First-principles data

Crystal & Symmetry & Functional & Total magnetic moment [μB/formula unit] \\
\hline
YNb2Fe9 & R-3m & r2SCAN & 18.23 \\
Cd2ZnTe3 & Cc & r2SCAN & 0.00 \\
InSbO$_{4}$ (indium antimonate) & P2/c & r2SCAN & 0.00 \\
K$_{2}$NpTe$_{3}$ & C2/m & r2SCAN+rVV10 & 0.00 \\
Cu4VSCl6 & F-43m & r2SCAN+U & 1.00 \\
NaTlPuF$_{6}$ & P-31c & r2SCAN & 4.00 \\
Cd2Sn2As3N & C2 & r2SCAN+rVV10 & 0.00 \\
YPdPb & F-43m & r2SCAN+rVV10 & 0.00 \\